* PdAu<sub>5</sub> (No. 65): r2SCAN elastic tensor component C<sub>44</sub> 42.3 GPa, elastic tensor component C<sub>55</sub> 28.8 GPa, elastic tensor component C<sub>66</sub> 35.5 GPa
* ScWB3 (Cmcm), (170) surface: r2SCAN work function φ 4.3 eV
* Hf<sub>3</sub>Zr<sub>3</sub>Sn<sub>2</sub> (No. 47): r2SCAN ε<sub>2</sub>^inter(3 eV) 15, ε<sub>2</sub>^inter(5 eV) 9.8
* Hf<sub>6</sub>C<sub>2</sub>ON<sub>3</sub> (No. 12): r2SCAN ε<sub>2</sub>^inter(0.5 eV) 47, ε<sub>2</sub>^inter(0.75 eV) 55, ε<sub>2</sub>^inter(1 eV) 53, ε<sub>2</sub>^inter(1.25 eV) 41, ε<sub>2</sub>^inter(1.5 eV) 21, ε<sub>2</sub>^inter(2 eV) 7.4
* EuIn<sub>4</sub>, slab model of the (110) surface, thickness ~9 Å, Mg replacing the outermost In atoms: HISS net magnetization 1.4 μB/atom
* InGa<sub>6</sub>P<sub>7</sub> (No. 160): PBEsol frequency of the lowest Γ-point optical mode (negative values denote imaginary frequencies) 39.88 cm⁻¹
* La<sub>4</sub>Sn<sub>2</sub>As (No. 122): r2SCAN cell volume per atom 32 Å3/atom
* Ba3Ca3Mo2N8 (P212121): r2SCAN bulk modulus 68 GPa
* Ge<sub>2</sub>SiS<sub>4</sub> (No. 14): HSE06 computed bandgap energy 3.0 eV
* LiHgBr<sub>3</sub> (No. 36): r2SCAN+rVV10 η<sub>Q</sub>(Li) 0.82
* Ca<sub>2</sub>ThS<sub>4</sub> (No. 65), uniaxially strained by -4.5% along [001]: PBEsol cell volume per atom 26 Å3/atom
* Ag7SeS2F2 (Imm2): r2SCAN ε<sub>2</sub>^inter(3 eV) 5.8, ε<sub>2</sub>^inter(5 eV) 5.3